Computed values

SrBi2B4O10 in P-1 | DFT (r2SCAN) | G 34.4 GPa | Young's modulus E 86.4 GPa | Poisson's ratio ν 0.26 | density 5.61 g/cm^3 | K 52.1 GPa | A_U 2.3
VNiPd6 in P4/mmm | DFT (r2SCAN) | size of the Ni NMR quadrupolar coupling C_Q 42.3 MHz | highest ν_NQR(Ni) 21.1 MHz
ZrAgAu in P-6m2 | DFT (r2SCAN) | zirconium 4d density of states at the Fermi energy per eV per zirconium atom 1.22 | silver 4d density of states at the Fermi energy per eV per silver atom 0.051 | gold 5d density of states at the Fermi energy per eV per gold atom 0.094
Mo4AlGeC2 in P-6m2 | DFT-PBEsol | softest optical mode frequency at q = 0 (negative if unstable) 76.55 1/cm | basal-plane ρ_e-ph at 300 K 24.11 uOhm cm | phonon resistivity ρ_ph parallel to c at T = 300 K 183.3 uOhm cm | electron-phonon coupling strength λ 0.795 | electron mean free path at 300 K 3.337 nm